Computed values

HSE06 run on polar orthorhombic hafnium oxide, Mg_i migration, 2+ charge state (remark: this method missed its lab check) finished: energy barrier to migration along [0 0 1] = 2.41 eV
r2SCAN+D3(BJ) run on scandium titanium phosphide (ScTiP2) (space group R-3m), at 15 GPa finished: average volume per atom = 15.1 Å^3/atom
r2SCAN+U run on Li2Al2CrSbO8 (space group Cm) finished: electric field gradient Vzz at Cr = -5.10 ×10²¹ V/m², Cr-site field-gradient asymmetry parameter = 0.22, Cr quadrupolar coupling magnitude = 18.5 MHz, max. NQR freq. (Cr) = 9.32 MHz
DD-RSH-CAM with spin-orbit coupling run on barium silver hafnium selenide (Ba2Ag2HfSe5) (space group C2/m) finished: calculated band gap Eg = 1.07 eV
r2SCAN run on barium platinum zinc germanide (Ba2PtZn3Ge4) (space group P-4m2) finished: partial DOS of Ba 5d states at EF per eV and Ba atom = 0.36, partial DOS of Pt 5d states at EF per eV and Pt atom = 0.42, partial DOS of Zn 3d states at EF per eV and Zn atom = 0.012, partial DOS of Ge 4s states at EF per eV and Ge atom = 0.042, partial DOS of Ge 4p states at EF per eV and Ge atom = 0.42
r2SCAN run on Rh6VO24P5 (space group Imm2) finished: Fröhlich αh = 1.45, large hole polaron binding energy = 126.0 meV, mean longitudinal optical phonon energy ħω_LO = 86 meV, clamped-ion dielectric constant ε∞ for polaron modeling = 5.16, ε_static (polaron model input) = 7.5
PBEsol run on Mn5Co3PtNi (space group P4mm) (remark: doubtful) finished: density of states within about 0.2 eV of the Fermi energy = 0.757 states/eV per atom
r2SCAN run on Ba2Cu3O5 (space group Cmmm), at 600 K finished: cubic-to-harmonic force ratio in percent at classical thermal displacements = 27, four-phonon percentage of the total scattering rate of heat-carrying phonons = 12, percentage contribution of tunneling to thermal conductivity = 17
r2SCAN run on NiCuAuZn (space group Pmmm) finished: phonon energy at 50% accumulation of the 77 K electrical resistivity = 12 meV
r2SCAN+rVV10 run on epsilon-titanium monoxide finished: formation energy per atom = -2.87 eV/atom; vs experiment: TiO (phase not stated): formation enthalpy -518.4 kJ/mol (298 K)
PBEsol run on Sr2RhZn intermetallic (space group P2_1/m) finished: average volume per atom = 27.1 Å^3/atom
r2SCAN run on CaMgZnAs2 (space group P3m1) finished: crystallographic density Dx = 4.23 g/cm3, formation energy ΔEcp relative to the most competing phases = -2 meV/atom, atomization energy per atom = 3.18 eV/atom
mTASK run on scandium monotelluride (ScTe) (space group P6_3/mmc) finished: density of states within about 0.2 eV of the Fermi energy = 0.550 states/eV per atom
SevenNet-l3i5 (machine-learned potential) run on CoAu6In2 intermetallic (space group C2/m) (remark: doubtful: it relaxed to a cell whose proportions differ from the given one's by over 8%) finished: bulk modulus K = 108 GPa
r2SCAN+rVV10 run on copper chromium vanadium sulfide (Cu2CrV3S8) (space group R-3m), (11-23)-oriented surface finished: γ_surf = 0.88 J/m2
r2SCAN+U run on NiNb3P6O24 (space group P1) finished: 3d orbital population per Ni atom (occupied states) = 8.0, centre of gravity of the occupied Ni 3d states with respect to the top of the valence band = -3.08 eV, 4d orbital population per Nb atom (occupied states) = 2.5, centre of gravity of the occupied Nb 4d states with respect to the top of the valence band = -4.98 eV, 3p orbital population per P atom (occupied states) = 1.0, centre of gravity of the occupied P 3p states with respect to the top of the valence band = -5.46 eV
r2SCAN+rVV10 run on Mg4CdSe5 (space group P3m1) finished: bulk-to-shear modulus ratio = 3.18, longitudinal elastic wave velocity (vl) = 4.38 km/s, transverse elastic wave velocity vt = 2.06 km/s, average sound velocity = 2.32 km/s, Debye temperature θD = 232 K, lower limit of lattice thermal conductivity = 0.53 W/m-K
r2SCAN+rVV10 run on francium zirconium telluride (Fr2ZrTe3) (space group Cmcm) finished: E_hull = 0.0 meV/atom, crystallographic density Dx = 5.57 g/cm3, formation energy with SOC = -1.225 eV/atom
r2SCAN run on CrIr3 intermetallic (space group Pm-3m), (1 1 0)-oriented surface, top layer a half-occupied layer of Ir, then CrIr finished: γ_surf = 3.04 J/m2
r2SCAN+U run on Fe2TiO5 (space group C2/c) finished: elastic tensor component C46 = 7.0 GPa
r2SCAN with HSE06 band edges run on gallium aluminum nitride (GaAl3N4) (space group P-43m), substitutional Mg impurity at the Al site (remark: further charges may be stable) finished: 0–0 transition energy for electron capture starting from charge state 0 = 3.51 eV, Franck–Condon relaxation energy on electron trapping by the 0 charge state = 0.57 eV, ⟨ħω⟩ (e⁻ capture, initial q = 0) = 72 meV, lower limit of the Huang-Rhys parameter for electron capture at q = 0 = 7.8, classical barrier for nonradiative electron capture in the 0 charge state = 3.84 eV, peak photon energy emitted if electron capture by the 0 charge state is radiative = 2.95 eV
r2SCAN run on Os2GdGeSi (space group I4mm) finished: lightness (L*) = 69, CIE a* = -2, b* = 1, metric chroma C*ab = 2
r2SCAN+rVV10 run on cesium potassium zirconium chloride (CsK2ZrCl8) (space group P2/m) finished: E_hull = 38 meV/atom, atomization energy per atom = 3.73 eV/atom, crystallographic density Dx = 2.89 g/cm3
r2SCAN run on BaAl2Si2 (space group I4/mmm) finished: energy of the highest-frequency phonon mode = 49 meV
HSE06 run on calcium cobalt oxide (Ca2CoO4) (space group P2_1/c) finished: average volume per atom = 13.1 Å^3/atom
r2SCAN with HSE06 band edges run on TlHCO2 (space group Pnna), S on O's site (remark: further charges may be stable) finished: 0–0 transition energy for electron capture starting from charge state +1 = 3.49 eV, Franck–Condon relaxation energy on electron trapping by the +1 charge state = 1.23 eV, ⟨ħω⟩ (e⁻ capture, initial q = +1) = 48 meV, classical barrier for nonradiative electron capture in the +1 charge state = 1.04 eV, peak photon energy emitted if electron capture by the +1 charge state is radiative = 2.26 eV, PL FWHM (300 K, electron capture, initial charge +1) = 0.67 eV
HSE06 run on Zn4SSeTe2 (space group I-42m) finished: calculated Eg^dir = 2.016 eV, median of the optical transition energies = 5.949 eV
r2SCAN run on NaFeP (space group P4/nmm), at 3 GPa finished: a-axis lattice constant = 3.739 Å, unit-cell parameter c = 6.437 Å, crystallographic density Dx = 4.052 g/cm3, average nearest-neighbor distance = 2.423 Å, minimum distance from Na to its nearest neighbors = 2.887 Å, distance from Na to its farthest first-shell neighbor = 3.739 Å
r2SCAN run on Ca2PtIn intermetallic (space group P4/mmm) finished: bare plasma frequency ωpl = 5.79 eV, vF,rms = 8.30 ×10⁵ m/s, ρ0 × λ = 12.7 ×10⁻¹⁶ Ω m², ωp,min = 5.62 eV, largest intraband plasma frequency = 6.12 eV, resistivity × MFP along the best axis = 10.3 ×10⁻¹⁶ Ω m²
r2SCAN run on NbNiPd6 intermetallic (space group Fmmm) finished: elastic tensor component C11 = 304 GPa, elastic tensor component C12 = 161 GPa, elastic tensor component C13 = 115 GPa, elastic tensor component C22 = 263 GPa, elastic tensor component C23 = 178 GPa, elastic tensor component C33 = 300 GPa
r2SCAN run on MgCuGa intermetallic (space group Imma) finished: average volume per atom = 15.4 Å^3/atom
r2SCAN+U run on Ti21W2O48 (space group Pmm2) finished: formation energy per atom = -3.13 eV/atom